Simulation summary

When Ta4PTe4 in P4/mcc is calculated with GGA-PBEsol, the energy of formation is -0.52 eV/atom.